Crystal  Space group  System  Theory  Remark  Result  experiment
tetragonal Cs₂PtF₄Cl₂  No. 139  Ba replacing Cs (BaCs), 1 in 8  DFT (LDA)  doubtful  net magnetic moment of the simulation cell (spin only) 0.313 Bohr magnetons; largest local magnetic moment (spin contribution) 0.039 Bohr magnetons  -
trigonal Mg₂HgTe₃  No. 156  -  DFT-HSE06  -  calculated smallest direct gap 1.37 eV; calculated Eg^SOC 1.07 eV  -
monolayer CF stacked on monolayer PtS₂  -  -  r2SCAN+rVV10  -  binding energy per unit area 13.7 meV/Å^2; interlayer distance d 3.01 Å; interface dipole barrier -0.0418 eV  -
monoclinic Si₃C  No. 12  -  DFT-HSE06  -  frequency of the lowest Γ-point optical mode (negative values denote imaginary frequencies) 23.12 cm⁻¹  -
monoclinic magnesium ultraphosphate (MgP₄O₁₁)  No. 14  -  DFT-r2SCAN  -  first-order pressure coefficient of the electronic gap 57.5 meV/GPa; calculated bandgap volume deformation potential αV -2.42 eV; calculated dE_g^dir/d ln V -2.68 eV; hydrostatic bulk modulus 42.0 GPa  -
triclinic ZrAuCl₆  No. 2  -3% biaxial strain in the (010) plane, other dimensions held  rVV10  -  frequency of the lowest Γ-point optical mode (negative values denote imaginary frequencies) 59.12 cm⁻¹  -
cubic HfCo₄Ga  No. 216  -  DFT-r2SCAN  -  density 10.3 g/cm3  -
monoclinic PbBi₂O₄  No. 12  -  r2SCAN+rVV10  -  calculated band-gap energy 0.97 eV  -
orthorhombic HfZr₂Cu₄Si₄  No. 71  -  DFT-r2SCAN  -  volume 14.7 Å³ per atom  -
monoclinic K₂NpO₂Br₄  No. 12  -  r2SCAN+rVV10  -  E_hull 22 meV/atom; E_coh 4.16 eV per atom; density 4.42 g/cm3; formation energy with SOC -2.121 eV per atom  -
tetragonal Sc₄FeAl₃  No. 123  double counting: fixed, bands: r2scan, kelvin: 600  r2SCAN+DMFT at 600 K with a fixed double counting  -  minimum of the magnetic-ion character at the VBM and at the CBM (DMFT, 0 if gapless or if the gap is set by a wide band) 0.00 %; mean long-time local moment on iron in dynamical mean-field theory 0.35 Bohr magnetons  -
ZrTaB4  P6/mmm  -  DFT-r2SCAN  -  ħω_p 7.38 eV; rms band velocity at the Fermi level 9.77 ×10⁵ m/s; ρ0 × λ 8.98 ×10⁻¹⁶ Ω m²; smallest principal plasma frequency 7.02 eV; maximum plasma energy ħω_p 7.55 eV; ρλ along the most favorable axis 8.56 ×10⁻¹⁶ Ω m²  -
tetragonal ScMg₂Rh  No. 99  -  DFT-r2SCAN  -  electronic density of states at the Fermi level N(EF) 0.45 per eV per atom  -
tetragonal NiRh₄Al₅  No. 123  -  DFT-r2SCAN  -  unscreened Drude ħω_p 4.74 eV; smallest principal Drude plasma energy ħω_p 4.05 eV; lowest plasmon energy 20.02 eV; plasmonic figure of merit −ε′/ε″ at 633 nm 0.08; solar absorptance αs (opaque) 45 %; visible light transmission (VLT) through a 10 nm film 35 %  -
Ta2W2O11  R-3m  neutral W vacancy, W-rich  r2SCAN+rVV10  -  net magnetic moment change Δμ 0.0 Bohr magnetons  -
β-PbO  Pbcm  Li on Pb's site  DFT-HSE06  further charges may be stable  E(0/+) - E_VBM 0.20 eV; E_CBM - E(0/+) 2.76 eV; E(−/0) - E_VBM 0.39 eV; E_CBM - E(−/0) 2.56 eV  -
rock-salt barium monoxide  No. 225  -  MVS  -  mh* (harmonic average over directions) 1.001 m_e  -
orthorhombic Rb₂PbO₃  No. 36  electron transport  r2SCAN + SOC  -  thermoelectric power (TEP) at 900 K with doping of 1e+18 per cubic centimetre -553 μV K⁻¹; thermoelectric power (TEP) at 900 K with doping of 1e+19 per cubic centimetre -356 μV K⁻¹; thermoelectric power (TEP) at 900 K with doping of 1e+20 per cubic centimetre -173 μV K⁻¹; thermoelectric power (TEP) at 900 K with doping of 1e+21 per cubic centimetre -52 μV K⁻¹  -
3C-carborundum  No. 216  -  DFT-r2SCAN  -  formation energy per atom -0.29 eV per atom  formation enthalpy = -65.3 kJ/mol (β, cubic, 298 K)
orthorhombic LaIr₂Ge₄  No. 62  -  DFT-r2SCAN  -  per-atom electron population of the occupied La(5d) states 2.4; band center ε_5d − EF of occupied La states -3.63 eV; per-atom electron population of the occupied La(4f) states 0.2; band center ε_4f − EF of occupied La states -2.16 eV; per-atom electron population of the occupied Ir(5d) states 8.0; band center ε_5d − EF of occupied Ir states -3.19 eV  -
tetragonal SrNi₄Cu₈  No. 139  -  DFT-r2SCAN  -  compression modulus 129 GPa  -
rhombohedral IGZO (ZnInGaO₄)  No. 160  Co replacing Zn (CoZn)  r2SCAN with HSE06 band edges  -  E(+/2+) - E_VBM 0.79 eV; E_CBM - E(+/2+) 2.22 eV; E(0/+) - E_VBM 1.98 eV; E_CBM - E(0/+) 1.03 eV  -
monoclinic In₈Ga₃Bi₂  No. 12  -  DFT-r2SCAN  -  density of states at the Fermi level with spin-orbit coupling 0.44 per eV per atom  -
HfVS₂Se₂  -  neutral vacancy on the Se sublattice (v_Se) in a sheet, 36-atom cell, from the pure elements  DFT-HSE06  doubtful: it includes the strain energy of another functional's geometry  formation enthalpy 0.02 eV  -